Calculated properties

| compound | symmetry | theory | cell volume V (6 atoms) [Å³] | volume per atom [Å³] |
|---|---|---|---|---|
| LiTiCl₄ | P2/m | r²SCAN+U+rVV10 | 129.2 | 21.54 |